[PET-OMAD-S (machine-learned potential)] Ti2ZrN (Cmmm): bulk modulus K = 122 GPa
[r2SCAN] TiY8B12CO2 (P-3m1): bulk modulus K = 170 GPa
[r2SCAN] Co2NiTe4 (Fd-3m): bulk modulus K = 91 GPa
[r2SCAN] WGeAs (C2/m): bulk modulus K = 164 GPa
[r2SCAN] Zr3ZnAl3Ge2 (P-62m): bulk modulus K = 123 GPa
[r2SCAN] Al6Zn5Ag (Cmmm): bulk modulus K = 90 GPa
[PBEsol] Mo2WTaP4 (Fmm2): bulk modulus K = 236 GPa
[r2SCAN] MnMg3H7 (P63/mmc): bulk modulus K = 69 GPa